Computed values

formula, space group, theory, remark, result
LiAcN, "P4/nmm, no. 129", r²SCAN+rVV10, -, net magnetisation 0.00 μB per formula unit
Mn3Sb4(N2H4)2(OH)2S8, "P-1, no. 2", r²SCAN+rVV10, -, net magnetic moment 0.00 μB per formula unit
L12 Pd3Fe, -, DFT (PBEsol), -, net magnetic moment 4.33 μB/formula unit
LuAgCdTe3, "R3m, no. 160", r²SCAN+rVV10, -, net magnetic moment 0.00 μB/formula unit
BaGdCuTe3, "Cmcm, no. 63", DFT (r2SCAN), the magnetic order is undecided, magnetic moment per formula unit 0.00 μB
Na4BaTe2, "R3m, no. 160", r²SCAN+rVV10, -, net magnetic moment 0.00 μB per formula unit
WCo4, "I4/m, no. 87", r²SCAN+rVV10, another spin order may be lower, net moment 5.29 μB/formula unit
MnS5F, P1, rVV10, other calculations of this phase find no net moment, total magnetic moment 3.52 μB per formula unit
KNiTl(CN)2, "P4/mmm, no. 123", DFT (r2SCAN), -, total magnetic moment per formula unit 0.00 μB
CaYRh2O6, "Amm2, no. 38", DFT (r2SCAN), -, magnetic moment 0.00 μB per formula unit
CaBi, "P63/mmc, no. 194", DFT (r2SCAN), -, magnetic moment per formula unit 0.00 μB
Au2TaI2F5, "P-1, no. 2", r²SCAN+rVV10, -, net magnetisation 0.00 μB per formula unit
CsAuTe, "Pmma, no. 51", DFT (r2SCAN), -, net magnetic moment 0.00 μB/formula unit
Zn3NiTe5, "P3m1, no. 156", r²SCAN+rVV10, the magnetic order is undecided, total magnetic moment per formula unit 0.17 μB
CrMoF7, C2/c, r²SCAN+U, -, net moment 0.00 μB/formula unit
lead chloride, "Fm-3m, no. 225", r²SCAN+rVV10, -, total magnetic moment 0.00 μB per formula unit